Simulation summary

At the r2SCAN+rVV10 level, InGaAs$_{2}$(112) [zincblende (110)] with a MnAl(001) overlayer (remark: this method failed a lab check: work of separation) shows a work of separation of 1.99 J/m².
According to r2SCAN, Y8RuAu2 (C2/m) has a states at the Fermi level of 0.64 per eV per atom.